{"compound": "amorphous Sn58Ga30W12 oxide", "method": "r2SCAN+rVV10", "remark": "a learned potential made the glass", "cv (harmonic, 100 K) [J g⁻¹ K⁻¹]": 0.159, "cv (harmonic, 150 K) [J g⁻¹ K⁻¹]": 0.239, "cv (harmonic, 200 K) [J g⁻¹ K⁻¹]": 0.301, "cv (harmonic, 250 K) [J g⁻¹ K⁻¹]": 0.348, "cv (harmonic, 300 K) [J g⁻¹ K⁻¹]": 0.383, "cv (harmonic, 400 K) [J g⁻¹ K⁻¹]": 0.430}
{"compound": "amorphous Al56Si44 oxide", "method": "r2SCAN+rVV10", "remark": "a learned potential made the glass", "cv (harmonic, 500 K) [J g⁻¹ K⁻¹]": 0.994, "cv (harmonic, 600 K) [J g⁻¹ K⁻¹]": 1.05}
{"compound": "amorphous ZrSiO4", "method": "r2SCAN+rVV10", "remark": "a learned potential made the glass", "cv (harmonic, 500 K) [J g⁻¹ K⁻¹]": 0.683, "cv (harmonic, 600 K) [J g⁻¹ K⁻¹]": 0.717}
{"compound": "a-Zn–Ge–In–O (30.2 at.% Zn, 8.4 at.% Ge, 5.8 at.% In and 55.7 at.% O)", "method": "r2SCAN+rVV10", "remark": "a learned potential made the glass", "cv (harmonic, 100 K) [J g⁻¹ K⁻¹]": 0.222, "cv (harmonic, 150 K) [J g⁻¹ K⁻¹]": 0.313, "cv (harmonic, 200 K) [J g⁻¹ K⁻¹]": 0.381, "cv (harmonic, 250 K) [J g⁻¹ K⁻¹]": 0.432, "cv (harmonic, 300 K) [J g⁻¹ K⁻¹]": 0.469, "cv (harmonic, 400 K) [J g⁻¹ K⁻¹]": 0.517}
{"compound": "amorphous Zr72Fe28", "method": "r2SCAN", "remark": "a learned potential made the glass", "cv (harmonic, 100 K) [J g⁻¹ K⁻¹]": 0.221, "cv (harmonic, 150 K) [J g⁻¹ K⁻¹]": 0.262, "cv (harmonic, 200 K) [J g⁻¹ K⁻¹]": 0.280, "cv (harmonic, 250 K) [J g⁻¹ K⁻¹]": 0.289, "cv (harmonic, 300 K) [J g⁻¹ K⁻¹]": 0.294, "cv (harmonic, 400 K) [J g⁻¹ K⁻¹]": 0.300}
{"compound": "amorphous Ni67Zr33", "method": "r2SCAN", "remark": "a learned potential made the glass; some cells are partly ordered", "cv (harmonic, 100 K) [J g⁻¹ K⁻¹]": 0.228, "cv (harmonic, 150 K) [J g⁻¹ K⁻¹]": 0.287, "cv (harmonic, 200 K) [J g⁻¹ K⁻¹]": 0.315, "cv (harmonic, 250 K) [J g⁻¹ K⁻¹]": 0.330, "cv (harmonic, 300 K) [J g⁻¹ K⁻¹]": 0.338, "cv (harmonic, 400 K) [J g⁻¹ K⁻¹]": 0.347}
{"compound": "Co₇B₃ amorphous alloy", "method": "r2SCAN", "remark": "a learned potential made the glass", "cv (harmonic, 100 K) [J g⁻¹ K⁻¹]": 0.217, "cv (harmonic, 150 K) [J g⁻¹ K⁻¹]": 0.320, "cv (harmonic, 200 K) [J g⁻¹ K⁻¹]": 0.388, "cv (harmonic, 250 K) [J g⁻¹ K⁻¹]": 0.433, "cv (harmonic, 300 K) [J g⁻¹ K⁻¹]": 0.464, "cv (harmonic, 400 K) [J g⁻¹ K⁻¹]": 0.500}
{"compound": "MoGe amorphous alloy (atomic ratio Mo:Ge = 79:21)", "method": "r2SCAN", "remark": "a learned potential made the glass; some cells are partly ordered", "cv (harmonic, 100 K) [J g⁻¹ K⁻¹]": 0.170, "cv (harmonic, 150 K) [J g⁻¹ K⁻¹]": 0.217, "cv (harmonic, 200 K) [J g⁻¹ K⁻¹]": 0.239, "cv (harmonic, 250 K) [J g⁻¹ K⁻¹]": 0.251, "cv (harmonic, 300 K) [J g⁻¹ K⁻¹]": 0.257, "cv (harmonic, 400 K) [J g⁻¹ K⁻¹]": 0.264}
{"compound": "Cu₃La amorphous alloy", "method": "r2SCAN", "remark": "a learned potential made the glass", "cv (harmonic, 500 K) [J g⁻¹ K⁻¹]": 0.299, "cv (harmonic, 600 K) [J g⁻¹ K⁻¹]": 0.300}
{"compound": "a-Nb–Ti–Si–O (14.5 at.% Nb, 11.7 at.% Ti, 4.6 at.% Si and 69.1 at.% O)", "method": "r2SCAN+rVV10", "remark": "a learned potential made the glass", "cv (harmonic, 500 K) [J g⁻¹ K⁻¹]": 0.685, "cv (harmonic, 600 K) [J g⁻¹ K⁻¹]": 0.714}
{"compound": "a-Hf–Zr–O–N (18.4 at.% Hf, 16.3 at.% Zr, 56.8 at.% O and 8.5 at.% N)", "method": "r2SCAN+rVV10", "remark": "a learned potential made the glass", "cv (harmonic, 500 K) [J g⁻¹ K⁻¹]": 0.384, "cv (harmonic, 600 K) [J g⁻¹ K⁻¹]": 0.397}
{"compound": "FeBC amorphous alloy (atomic ratio Fe:B:C = 73:22:5)", "method": "r2SCAN", "remark": "a learned potential made the glass", "cv (harmonic, 500 K) [J g⁻¹ K⁻¹]": 0.532, "cv (harmonic, 600 K) [J g⁻¹ K⁻¹]": 0.543}
{"compound": "a-Si–O–N (38.3 at.% Si, 32.1 at.% O and 29.6 at.% N)", "method": "r2SCAN+rVV10", "remark": "a learned potential made the glass", "cv (harmonic, 100 K) [J g⁻¹ K⁻¹]": 0.196, "cv (harmonic, 150 K) [J g⁻¹ K⁻¹]": 0.348, "cv (harmonic, 200 K) [J g⁻¹ K⁻¹]": 0.486, "cv (harmonic, 250 K) [J g⁻¹ K⁻¹]": 0.605, "cv (harmonic, 300 K) [J g⁻¹ K⁻¹]": 0.706, "cv (harmonic, 400 K) [J g⁻¹ K⁻¹]": 0.860}
{"compound": "amorphous C85B15 at 3.274 g/cm³", "method": "r2SCAN+rVV10", "remark": "a learned potential made the glass; the glass is under strong stress", "cv (harmonic, 500 K) [J g⁻¹ K⁻¹]": 1.24, "cv (harmonic, 600 K) [J g⁻¹ K⁻¹]": 1.43}
{"compound": "a-Bi–Ta–Te–O (14 at.% Bi, 4.2 at.% Ta, 16.8 at.% Te and 65 at.% O)", "method": "r2SCAN+rVV10", "remark": "a learned potential made the glass", "cv (harmonic, 500 K) [J g⁻¹ K⁻¹]": 0.332, "cv (harmonic, 600 K) [J g⁻¹ K⁻¹]": 0.340}
{"compound": "a-SiCN:H (13 at.% Si, 63 at.% C, 6 at.% N and 18 at.% H, density 2.643 g/cm³)", "method": "r2SCAN+rVV10", "remark": "a learned potential made the glass; the glass is under strong stress", "cv (harmonic, 100 K) [J g⁻¹ K⁻¹]": 0.142, "cv (harmonic, 150 K) [J g⁻¹ K⁻¹]": 0.294, "cv (harmonic, 200 K) [J g⁻¹ K⁻¹]": 0.457, "cv (harmonic, 250 K) [J g⁻¹ K⁻¹]": 0.617, "cv (harmonic, 300 K) [J g⁻¹ K⁻¹]": 0.769, "cv (harmonic, 400 K) [J g⁻¹ K⁻¹]": 1.03}
{"compound": "a-GeSbSe (atomic ratio Ge:Sb:Se = 16:20:64)", "method": "r2SCAN+rVV10", "remark": "a learned potential made the glass", "cv (harmonic, 500 K) [J g⁻¹ K⁻¹]": 0.283, "cv (harmonic, 600 K) [J g⁻¹ K⁻¹]": 0.285}
{"compound": "amorphous Co66B22Ti12", "method": "r2SCAN", "remark": "a learned potential made the glass", "cv (harmonic, 500 K) [J g⁻¹ K⁻¹]": 0.497, "cv (harmonic, 600 K) [J g⁻¹ K⁻¹]": 0.506}
{"compound": "a-AsSbTe (atomic ratio As:Sb:Te = 21:32:47)", "method": "r2SCAN+rVV10", "remark": "a learned potential made the glass", "cv (harmonic, 500 K) [J g⁻¹ K⁻¹]": 0.215, "cv (harmonic, 600 K) [J g⁻¹ K⁻¹]": 0.216}
{"compound": "a-Zr–Sc–Al–Nb–O (22.8 at.% Zr, 7.6 at.% Sc, 2.1 at.% Al, 2.1 at.% Nb and 65.4 at.% O)", "method": "r2SCAN+rVV10", "remark": "a learned potential made the glass", "cv (harmonic, 500 K) [J g⁻¹ K⁻¹]": 0.598, "cv (harmonic, 600 K) [J g⁻¹ K⁻¹]": 0.618}
{"compound": "a-PSe (atomic ratio P:Se = 9:91)", "method": "r2SCAN+rVV10", "remark": "a learned potential made the glass", "cv (harmonic, 100 K) [J g⁻¹ K⁻¹]": 0.234, "cv (harmonic, 150 K) [J g⁻¹ K⁻¹]": 0.275, "cv (harmonic, 200 K) [J g⁻¹ K⁻¹]": 0.296, "cv (harmonic, 250 K) [J g⁻¹ K⁻¹]": 0.308, "cv (harmonic, 300 K) [J g⁻¹ K⁻¹]": 0.315, "cv (harmonic, 400 K) [J g⁻¹ K⁻¹]": 0.323}
{"compound": "a-Zr–Zn–Nb–Te–O (26.6 at.% Zr, 4.5 at.% Zn, 1.7 at.% Nb, 1.7 at.% Te and 65.5 at.% O)", "method": "r2SCAN+rVV10", "remark": "a learned potential made the glass", "cv (harmonic, 100 K) [J g⁻¹ K⁻¹]": 0.185, "cv (harmonic, 150 K) [J g⁻¹ K⁻¹]": 0.285, "cv (harmonic, 200 K) [J g⁻¹ K⁻¹]": 0.363, "cv (harmonic, 250 K) [J g⁻¹ K⁻¹]": 0.419, "cv (harmonic, 300 K) [J g⁻¹ K⁻¹]": 0.460, "cv (harmonic, 400 K) [J g⁻¹ K⁻¹]": 0.511}
{"compound": "amorphous Sn76Mg18Ga6 oxide", "method": "r2SCAN+rVV10", "remark": "a learned potential made the glass", "cv (harmonic, 100 K) [J g⁻¹ K⁻¹]": 0.163, "cv (harmonic, 150 K) [J g⁻¹ K⁻¹]": 0.250, "cv (harmonic, 200 K) [J g⁻¹ K⁻¹]": 0.320, "cv (harmonic, 250 K) [J g⁻¹ K⁻¹]": 0.372, "cv (harmonic, 300 K) [J g⁻¹ K⁻¹]": 0.410, "cv (harmonic, 400 K) [J g⁻¹ K⁻¹]": 0.459}
{"compound": "a-GeTeSe (atomic ratio Ge:Te:Se = 23:38:39)", "method": "r2SCAN+rVV10", "remark": "a learned potential made the glass", "cv (harmonic, 100 K) [J g⁻¹ K⁻¹]": 0.191, "cv (harmonic, 150 K) [J g⁻¹ K⁻¹]": 0.221, "cv (harmonic, 200 K) [J g⁻¹ K⁻¹]": 0.236, "cv (harmonic, 250 K) [J g⁻¹ K⁻¹]": 0.244, "cv (harmonic, 300 K) [J g⁻¹ K⁻¹]": 0.248, "cv (harmonic, 400 K) [J g⁻¹ K⁻¹]": 0.253}